Simulation summary

Task: estimate the r²SCAN result for BaGe3 (space group P6_3/mmc, #194).
Answer: constant-volume heat capacity at 50 K 50.4 J/(mol K), constant-volume heat capacity at 100 K 79.6 J/(mol K), constant-volume heat capacity at 200 K 93.6 J/(mol K), constant-volume heat capacity at 298 K 96.8 J/(mol K), constant-volume heat capacity at 600 K 99.2 J/(mol K) and constant-volume heat capacity at 1000 K 99.6 J/(mol K)

Q: What does r²SCAN give for LaRhGa3 (space group I4mm)?
A: The distance to the convex hull is 52 meV/atom, the cohesion energy is 4.35 eV per atom, the Fermi-level density of states is 0.57 per eV per atom, the bare Sommerfeld coefficient is 6.65 mJ/(mol K²) and the D_calc is 7.57 g/cm^3.

Q: What does PET-OMAD-S (machine-learned potential) give for Pd2AlIn3 (space group Pn-3m, #224)?
A: The isotropically averaged linear thermal expansion coefficient (TEC) at room temperature is 14.35 ppm/°C, the mean Gruneisen parameter ⟨γ⟩ (300 K) is 2.029, the Cp (300 K) is 147.90 J/(mol K) and the entropy (298.15 K) is 236.70 J/(mol K).

Q: What does r²SCAN give for NiCo5S8 (space group F-43m, #216)?
A: The distance to the convex hull is 7 meV/atom, the cohesion energy is 4.24 eV per atom, the Fermi-level density of states is 0.31 per eV per atom, the bare Sommerfeld coefficient is 10.1 mJ/(mol K²) and the D_calc is 4.92 g/cm^3.

Task: estimate the r²SCAN result for CsIO4 (space group Pnma, #62).
Answer: phonon entropy at 50 K 46.8 J/(mol K), phonon entropy at 100 K 94.2 J/(mol K), phonon entropy at 200 K 159.0 J/(mol K), phonon entropy at 298 K 204.0 J/(mol K), phonon entropy at 600 K 294.6 J/(mol K) and phonon entropy at 1000 K 367.2 J/(mol K)
As measured, it has a standard entropy of 184 J/(mol K).

Task: estimate the r²SCAN+rVV10 result for BaRhGa (space group P4/nmm).
Answer: distance to the convex hull 0.0 meV/atom, cohesion energy 4.33 eV per atom, Fermi-level density of states 0.18 per eV per atom, bare Sommerfeld coefficient 1.26 mJ/(mol K²) and D_calc 6.52 g/cm^3

Task: estimate the r²SCAN result for Co2Ni2Cu (space group P-3m1, #164).
Answer: distance to the convex hull 31 meV/atom, cohesion energy 4.52 eV per atom, Fermi-level density of states 0.63 per eV per atom, bare Sommerfeld coefficient 7.45 mJ/(mol K²) and D_calc 9.23 g/cm^3

Q: What does r²SCAN give for V4AuAlC2 (space group P-6m2, #187)?
A: The distance to the convex hull is 22 meV/atom, the cohesion energy is 5.63 eV per atom, the Fermi-level density of states is 0.48 per eV per atom, the bare Sommerfeld coefficient is 9.04 mJ/(mol K²), the D_calc is 7.74 g/cm^3 and the formation energy per atom including spin-orbit coupling is -0.524 eV per atom.